Within r2SCAN+rVV10, the Hg3BeTe4 (100) surface (space group P-43m, no. 215) is found to have a surface electron affinity at the semilocal level of 4.22 eV and a surface semilocal ionization energy of 4.90 eV.
Within r2SCAN+rVV10, C7H11NO4 (space group P2_1, no. 4) is found to have a principal component of the electric field gradient at the nitrogen site of -7.51 ×10²¹ V/m², an EFG asymmetry parameter η at the N site of 0.20, an absolute value of eQV_zz/h at the nitrogen nucleus of 3.71 MHz and a highest NQR transition frequency for N of 2.97 MHz.
Within DFT (r2SCAN), amorphous Fe73Hf15Si12 (remark: a learned potential made the glass; some cells are partly ordered) is found to have a specific heat capacity in the harmonic approximation at 100 K of 0.194 kJ/(kg K), a specific heat capacity in the harmonic approximation at 150 K of 0.259 kJ/(kg K), a specific heat capacity in the harmonic approximation at 200 K of 0.293 kJ/(kg K), a specific heat capacity in the harmonic approximation at 250 K of 0.311 kJ/(kg K), a specific heat capacity in the harmonic approximation at 300 K of 0.323 kJ/(kg K) and a specific heat capacity in the harmonic approximation at 400 K of 0.335 kJ/(kg K).
Mg30ZnTiO32 (space group P4/mmm, no. 123) was studied in r2SCAN+U, where its average QTAIM charge of Mg equals 1.74 e, its average QTAIM charge of Zn equals 1.30 e, its average QTAIM charge of Ti equals 1.51 e and its average QTAIM charge of O equals -1.72 e.
BiCrGeO6 (space group P4_2nm, no. 102) was studied in r2SCAN + SOC, where its orbital magnetic moment of chromium with spins along c equals -0.029 Bohr magnetons and its chromium orbital moment m_orb for S ∥ a equals -0.030 Bohr magnetons.
Within r2SCAN+rVV10, H3PO3 (space group Pna2_1, no. 33) is found to have an average QTAIM charge of H of 0.27 e, an average QTAIM charge of P of 3.66 e and an average QTAIM charge of O of -1.49 e.
Within r2SCAN + SOC, electrons in the conduction band of Ba3V2Se8 (space group R-3m, no. 166) (remark: The undoped crystal's own electrons and holes change the coefficient by 10 μV/K or more up to 10¹⁹ per cm³ at 900 K, and the second set's often at heavier doping and lower temperature too. Those values, of which some even have their sign reversed, hang on the gap, and on giving electrons and holes the same relaxation time. r2SCAN usually makes a gap too narrow. HSE06 gives these bands a gap of 1.50 eV) is found to have a S (900 K, doping 1e+18 cm⁻³) of 296 μV/K, a S (900 K, doping 1e+19 cm⁻³) of -471 μV/K, a S (900 K, doping 1e+20 cm⁻³) of -374 μV/K and a S (900 K, doping 1e+21 cm⁻³) of -176 μV/K.
Within DFT (LDA), NaCN (space group Cc, no. 9) (remark: doubtful: it includes the strain energy of another functional's geometry) is found to have a ΔH_f of -0.16 eV per atom. As measured, NaCN (Fm-3m) has a formation enthalpy of -87.5 kJ/mol (298 K).
Within r2SCAN+rVV10, the (100) surface of Er4Sb3Se (space group I4/mmm) is found to have a γ_surf of 0.72 J m-2.
Sr3Y2P4 (space group Pnnm) was studied in DFT (r2SCAN), where its average volume per atom equals 28.8 Å³/atom.
the LaCuS2 (011) surface (space group P2_1/c, no. 14) (Cu-terminated, with S beneath, from the bulk band edges) was studied in DFT (r2SCAN), where its surface ionization potential equals 4.83 eV.
Free holes in RuB2-type OsB2 was studied in r2SCAN + SOC (remark: The undoped crystal's own electrons and holes change the coefficient by 10 μV/K or more up to 10²¹ per cm³ at 300 K, up to 10²¹ at 600 K and up to 10²¹ at 900 K, and the second set's often at heavier doping and lower temperature too. Those values, of which some even have their sign reversed, hang on the overlap, and on giving electrons and holes the same relaxation time. r2SCAN can close a real gap. HSE06 gives these bands no gap), where its S (300 K, doping 1e+18 cm⁻³) equals -2 μV/K, its S (300 K, doping 1e+19 cm⁻³) equals -2 μV/K, its S (300 K, doping 1e+20 cm⁻³) equals -2 μV/K and its S (300 K, doping 1e+21 cm⁻³) equals -2 μV/K.
Within DFT (PBEsol), Na5AgAs2S8 (space group Pm) (-1.5% uniaxial strain along [010]) (remark: doubtful) is found to have an electron effective mass of 0.39 m₀.
Cd4SbAsBr2 (space group I-4) was studied in DFT (r2SCAN), where its ΔH_f equals -0.50 eV per atom.
LaPdAg2In4 (space group R-3m, no. 166) was studied in DFT (r2SCAN), where its spectral width of the hyperbolic regime equals 0.00 eV and its average interband ε₂ between 800 and 2500 nm equals 31.
VSnO4 (space group Pmn2_1, no. 31) was studied in TM, where its maximum atom-resolved spin moment equals 1.057 Bohr magnetons.